Simulation summary

compound & symmetry & functional & remark & result \\
\hline
Zn₂SeTe & P3m1 & vdW-DF-C09 & - & volume of the conventional unit cell 101.1 Å³; number of formula units Z 1 \\
BaTeS₂ & P4mm & r2SCAN meta-GGA & - & volume of the conventional unit cell (4 atoms) 114.3 Å³ \\
FePt2Ni4 & R-3m & EAM (force field) & - & volume of the conventional unit cell (hexagonal axes, 21 atoms) 250.6 Å³ \\
ordered Ta₀.₂₅Nb₀.₇₅C & C2/m & DFT (PBE) & - & volume of the conventional unit cell 181.0 Å³; number of atoms in the cell 16 \\
L12 ScIr₃ & - & DFT (PBEsol) & - & volume of the conventional unit cell 59.14 Å³; number of formula units Z 1 \\
PrCuGa₂ & Cmcm & r2SCAN meta-GGA & - & volume of the conventional unit cell (Z = 4) 314.7 Å³ \\
HfSeS & P3̄m1 & rev-vdW-DF2 & - & volume of the conventional unit cell 280.3 Å³; number of formula units Z 4 \\
HfZrOs₂ & Fm3̄m & r2SCAN meta-GGA & - & volume of the conventional unit cell 276.8 Å³; number of formula units Z 4; volume per atom 17.30 Å³ \\
Ca2CoTaO6 & P21/m & r2SCAN+U & - & volume of the conventional unit cell (Z = 2) 232.4 Å³ \\
Y3Ni4Ga4 & Immm & r2SCAN meta-GGA & - & volume of the conventional unit cell (Z = 2) 385.2 Å³ \\
In₂ZnSnSe₄ & I4̄2m & SevenNet-0 (machine-learned potential) & - & volume of the conventional unit cell (16 atoms) 445.0 Å³; volume per atom 27.81 Å³ \\
RuPtNi₂Al₄ & P4mm & r2SCAN meta-GGA & - & volume of the conventional unit cell (8 atoms) 102.5 Å³; volume per atom 12.81 Å³ \\
CsCl-type RuGa & - & r2SCAN meta-GGA & - & volume of the conventional unit cell (Z = 1) 26.98 Å³; volume per atom 13.49 Å³ \\
AlB₃N₄ & P4̄3m & PET-OMAD-S+D3(BJ) (machine-learned potential) & - & volume of the conventional unit cell 55.02 Å³; number of formula units Z 1 \\
Ag₈Sn₂Sb & C2/m & MACE-MPA-0 (machine-learned potential) & - & volume of the conventional unit cell 463.2 Å³; number of formula units Z 2 \\
K₂MgH₄ & I4/mmm & DFT (PBEsol) & - & volume of the conventional unit cell 213.8 Å³; number of formula units Z 2 \\
orthorhombic magnesium silicon nitride & Pna2₁ & DFT-LDA & - & volume of the conventional unit cell 166.9 Å³; number of atoms in the cell 16 \\
YSeO₃F & P2₁/c & DFT (PBEsol) & - & volume of the conventional unit cell (Z = 4) 316.8 Å³; volume per atom 13.20 Å³ \\
Hg3CoO2F6 & R-3m & r2SCAN+rVV10 & - & volume of the conventional unit cell (hexagonal axes, Z = 3) 483.1 Å³ \\
Lu₂TiTa₂Si₄ & Pnma & r2SCAN meta-GGA & - & volume of the conventional unit cell 617.4 Å³; number of formula units Z 4 \\
AuIn2 & Fm-3m & MACE-MPA-0 (machine-learned potential) & - & volume of the conventional unit cell (Z = 4) 300.2 Å³; volume per atom 25.01 Å³ \\
rock-salt lanthanum monoxide & - & r2SCAN meta-GGA & - & volume of the conventional unit cell 136.3 Å³; number of formula units Z 4 \\
Mn₄CoGa & C2/m & DFT (PBEsol) & doubtful & volume of the conventional unit cell 133.4 Å³; number of formula units Z 2 \\
NiPtCd₂Al₈ & P2/m & WC & - & volume of the conventional unit cell (12 atoms) 220.6 Å³ \\
SbTaO4 & Pnc2 & r2SCAN meta-GGA & - & volume of the conventional unit cell (Z = 2) 161.8 Å³ \\
Zr₂TiSe₆ & P3̄m1 & DFT (PBE) & - & volume of the conventional unit cell 195.1 Å³; number of formula units Z 1; volume per atom 21.68 Å³ \\
L10 CdPt & - & r2SCAN meta-GGA & - & volume of the conventional unit cell 34.03 Å³; number of formula units Z 1 \\
CO2 & Pa-3 & PET-OMat-S+D3(BJ) (machine-learned potential) & - & volume of the conventional unit cell (Z = 4) 183.6 Å³ \\
Cs₄SnGe₆Si₂ & Cm & r2SCANh & - & volume of the conventional unit cell 980.5 Å³; number of formula units Z 2 \\
KPt₃CuAg & P6/mmm & r2SCAN meta-GGA & - & volume of the conventional unit cell 220.4 Å³; number of formula units Z 2 \\
BaRh₂Si₂ & C2/c & r2SCAN meta-GGA & - & volume of the conventional unit cell 415.6 Å³; number of atoms in the cell 20 \\
YGaF6 & Fm-3m & r2SCAN meta-GGA & - & volume of the conventional unit cell (Z = 4) 535.5 Å³ \\